Compound; Symmetry; System; Theory; Remark; Result
Lu3RuO7; Amm2; at 600 K; r²SCAN; -; "force from third-order IFCs as % of that from second-order IFCs at classical thermal displacements 21; 4ph percentage of the scattering rate of heat-carrying modes 15; percentage contribution of tunneling to thermal conductivity 37"
amorphous Si34Ge26Se40; -; -; r2SCAN+rVV10; a learned potential made the glass; "material density 3.953 g/cc; tensile modulus 45.2 GPa; average atomic coordination 3.20; average distance between bonded atoms 2.389 angstrom; formation energy -0.106 eV atom⁻¹"
Ca4Al3GaAs4O4; Cm; -; r²SCAN; -; volume per atom 19 Å³ per atom
Sb4O5Cl2; P21/c; Te dopant on a Cl site (TeCl), 1 in 8; optB86b-vdW; -; "net magnetic moment of the simulation cell (spin only) 1.001 μB; largest local magnetic moment (spin contribution) 0.284 μB"